| compound | symmetry | functional | result |
|---|---|---|---|
| tetragonal CuLuP2 | P4/nmm | MACE-MPA-0 (machine-learned potential) | conventional cell volume 128.6 Å³; number of atoms in the cell 8 |
| tetragonal Li2MnS2 | I4/mmm | r2SCAN+rVV10 | conventional cell volume (10 atoms) 252.5 Å³ |
| Cd3HgS3Se | Amm2 | PET-OMat-S (machine-learned potential) | conventional cell volume 436.3 Å³; number of formula units Z 2 |
| rock-salt yttrium monoselenide | - | DFT (PBE) | conventional cell volume (Z = 4) 191.8 Å³ |
| Ga4SbAs3 | P-43m | GFN1-xTB (tight binding) | conventional cell volume 202.8 Å³; number of formula units Z 1 |
| Ag2GeSSe2 | Cmc21 | DFT (r2SCAN) | conventional cell volume (Z = 4) 584.9 Å³ |
| MoWGe4 | Cmmm | optB86b-vdW | conventional cell volume (12 atoms) 182.1 Å³ |
| monoclinic AlAs2B3N2 | Cm | DFT (r2SCAN) | conventional cell volume (16 atoms) 175.8 Å³; volume per atom 10.99 Å³ |